{"compound": "Sr₂MgIr₃Sb₄", "space_group": "P4̄m2, No. 115", "method": "r²SCAN", "volume of the unit cell (10 atoms) [Å³]": 231.3, "volume per atom [Å³]": 23.13}
{"compound": "Lu2InGaN4", "space_group": "Amm2", "method": "HSE12s+SOC", "volume of the unit cell (16 atoms) [Å³]": 239.7}
{"compound": "rock-salt TmAs", "space_group": "Fm-3m", "method": "revPBE", "volume of the unit cell (8 atoms) [Å³]": 193.0}
{"compound": "CoPtNi₂N", "space_group": "P4/mmm, No. 123", "method": "GGA-PBEsol", "remark": "not the ground state", "volume of the unit cell [Å³]": 52.72, "number of atoms in the cell": 5}
{"compound": "Fe₂AgGe", "space_group": "P3̄, No. 147", "method": "r²SCAN", "volume of the unit cell (72 atoms) [Å³]": 1027}
{"compound": "Mg₃Mn₂Ti₅N₁₀", "space_group": "Cm, No. 8", "method": "r²SCAN", "volume of the unit cell [Å³]": 382.4, "number of atoms in the cell": 40}
{"compound": "In₂Ga₆P₆AsSb", "space_group": "Cm, No. 8", "method": "MACE-MPA-0 (machine-learned potential)", "volume of the unit cell [Å³]": 757.7, "number of formula units Z": 2, "volume per atom [Å³]": 23.68}
{"compound": "Hf₄Pt₃Pd", "space_group": "Pm, No. 6", "method": "SevenNet-0 (machine-learned potential)", "volume of the unit cell [Å³]": 149.7, "number of atoms in the cell": 8}
{"compound": "NiAu₄S₃", "space_group": "P2, No. 3", "method": "r2SCAN+rVV10", "volume of the unit cell [Å³]": 156.4, "number of atoms in the cell": 8, "volume per atom [Å³]": 19.55}
{"compound": "Bi₄Te₄SeS", "space_group": "P2/m, No. 10", "method": "r2SCAN+rVV10", "volume of the unit cell (10 atoms) [Å³]": 324.4}
{"compound": "Zr₅FePt₂", "space_group": "Pbam, No. 55", "method": "r2SCAN+rVV10", "volume of the unit cell (16 atoms) [Å³]": 313.1, "volume per atom [Å³]": 19.57}
{"compound": "HfCuGa", "space_group": "P6̄2m, No. 189", "method": "r2SCAN+SOC", "volume of the unit cell [Å³]": 141.8, "number of formula units Z": 3}